First-principles data

Calculations on P63/mmc Ti(10-10) on Fm-3m NbC(100) with r2SCAN+rVV10 yield an ideal work of separation (W_sep) of 3.63 J m-2, a shortest interatomic distance across the interface of 2.08 Å and a CPD of 0.281 eV. Calculations on tetragonal In2BiTe4 (I4/m) with r2SCAN+rVV10 yield an EFG Vzz (Bi) of -57.5 ×10²¹ V/m², a bismuth electric field gradient (EFG) asymmetry parameter of 0.00, a Bi quadrupolar coupling magnitude of 587 MHz, a highest nuclear quadrupole resonance frequency of bismuth of 97.9 MHz, an EFG Vzz (In) of -2.50 ×10²¹ V/m² and an indium electric field gradient (EFG) asymmetry parameter of 0.02.